DFT results

## KTa0.75Nb0.25O3/NaNbO3 heterojunction, pseudomorphic on SrTiO3(001)
a dielectric-dependent hybrid with spin–orbit coupling results
valence band offset ΔEv (positive if lower in NaNbO3): -0.063 eV
calculated bandgap of KTa0.75Nb0.25O3: 3.551 eV
calculated bandgap of NaNbO3: 3.481 eV

## YInO3/Ba0.5Sr0.5TiO3 heterojunction, pseudomorphic on Ba0.5Sr0.5TiO3(001)
a dielectric-dependent hybrid with spin–orbit coupling results
valence band offset ΔEv (positive if lower in Ba0.5Sr0.5TiO3): -0.215 eV
calculated bandgap of YInO3: 4.871 eV
calculated bandgap of Ba0.5Sr0.5TiO3: 3.286 eV

## Zn0.125Cd0.875S0.875Te0.125/InAs0.125P0.875 heterojunction, pseudomorphic on InP(110)
HSE06 with spin–orbit coupling results
valence band offset ΔEv (positive if lower in InAs0.125P0.875): -0.571 eV
calculated bandgap of Zn0.125Cd0.875S0.875Te0.125: 1.690 eV
calculated bandgap of InAs0.125P0.875: 1.244 eV

## YInO3/BaTiO3 heterojunction, pseudomorphic on LaScO3(001)
a dielectric-dependent hybrid with spin–orbit coupling results
valence band offset ΔEv (positive if lower in BaTiO3): -0.152 eV
calculated bandgap of YInO3: 4.737 eV
calculated bandgap of BaTiO3: 3.100 eV

## β-Al1.25In0.5Ga0.25O3/β-Al0.5In0.25Ga1.25O3 heterojunction, pseudomorphic on β-Al1.25In0.5Ga0.25O3(010)
a dielectric-dependent hybrid with spin–orbit coupling results
remark: this method failed a lab check: barrier for holes
valence band offset ΔEv (positive if lower in β-Al0.5In0.25Ga1.25O3): -0.257 eV

## BiSc0.5Lu0.5O3/PbTiO3 heterojunction, pseudomorphic on PrScO3(001)
a dielectric-dependent hybrid with spin–orbit coupling results
valence band offset ΔEv (positive if lower in PbTiO3): -0.323 eV
calculated bandgap of BiSc0.5Lu0.5O3: 3.589 eV
calculated bandgap of PbTiO3: 2.304 eV

## β-Al1.5In0.5O3/β-In0.25Ga1.75O3 heterojunction, pseudomorphic on β-Al1.5In0.5O3(001)
a dielectric-dependent hybrid with spin–orbit coupling results
remark: this method failed a lab check: barrier for holes
valence band offset ΔEv (positive if lower in β-In0.25Ga1.75O3): -0.295 eV

## SrHfO3/PbHfO3 heterojunction, pseudomorphic on KTaO3(001)
a dielectric-dependent hybrid with spin–orbit coupling results
valence band offset ΔEv (positive if lower in PbHfO3): -1.20 eV
calculated bandgap of SrHfO3: 6.31 eV
calculated bandgap of PbHfO3: 3.05 eV

## Mg0.25Zn0.75O/Cd0.0625Zn0.9375O heterojunction, pseudomorphic on ZnO(0001)
HSE06 with spin–orbit coupling results
remark: this method failed a lab check: barrier for holes
valence band offset ΔEv (positive if lower in Cd0.0625Zn0.9375O): -0.249 eV

## CaTiO3/YAlO3 on YAlO3(001)
a dielectric-dependent hybrid with spin–orbit coupling results
valence band offset ΔEv (positive if lower in YAlO3): 0.478 eV
calculated bandgap of CaTiO3: 3.901 eV
calculated bandgap of YAlO3: 8.063 eV

## YScO3/Sr0.5Ca0.5ZrO3 heterojunction, pseudomorphic on YScO3(001)
a dielectric-dependent hybrid with spin–orbit coupling results
valence band offset ΔEv (positive if lower in Sr0.5Ca0.5ZrO3): 0.607 eV
calculated bandgap of YScO3: 6.718 eV
calculated bandgap of Sr0.5Ca0.5ZrO3: 5.894 eV

## PbSnO3/BiLuO3 heterojunction, pseudomorphic on BiLuO3(001)
a dielectric-dependent hybrid with spin–orbit coupling results
valence band offset ΔEv (positive if lower in BiLuO3): -0.327 eV
calculated bandgap of PbSnO3: 2.898 eV
calculated bandgap of BiLuO3: 3.557 eV